First-principles data

We ran r2SCAN on MgHf2Zr (P4mm) and found that its Vzz at the Mg nucleus is -1.07 ×10²¹ V/m², its quadrupole asymmetry parameter for magnesium is 0.00, its unsigned quadrupole coupling constant (QCC) of Mg is 5.14 MHz, its frequency of the uppermost Mg NQR line is 1.54 MHz, its Vzz at the Zr nucleus is -0.56 ×10²¹ V/m² and its quadrupole asymmetry parameter for zirconium is 0.00.
We ran r2SCAN on tetragonal Pd6VY (P4/mmm, no. 123) and found that its Vzz at the Y nucleus is 0.50 ×10²¹ V/m², its quadrupole asymmetry parameter for yttrium is 0.00, its Vzz at the V nucleus is -2.33 ×10²¹ V/m², its quadrupole asymmetry parameter for vanadium is 0.00, its unsigned quadrupole coupling constant (QCC) of V is 2.93 MHz and its frequency of the uppermost V NQR line is 0.629 MHz.
We ran r2SCAN on orthorhombic Ir6Sc5Ta (Immm, no. 71) and found that its Vzz at the Ta nucleus is -4.15 ×10²¹ V/m², its quadrupole asymmetry parameter for tantalum is 0.47, its unsigned quadrupole coupling constant (QCC) of Ta is 318 MHz and its frequency of the uppermost Ta NQR line is 66.7 MHz.
We ran r2SCAN on orthorhombic AcPbPt2 (Pmma, no. 51) and found that its Vzz at the Ac nucleus is -14.0 ×10²¹ V/m², its quadrupole asymmetry parameter for actinium is 0.78, its Vzz at the Pb nucleus is -29.8 ×10²¹ V/m² and its quadrupole asymmetry parameter for lead is 0.86.